Computed values

compound & space group & case & theory & remark & largest spin moment on one atom [μB] \\
\hline
tetragonal BaLuCuFeO5 & P4mm & ε_[110] = +0.75%, uniaxial & hybrid DFT (HSE06) & not the ground state & 4.140 \\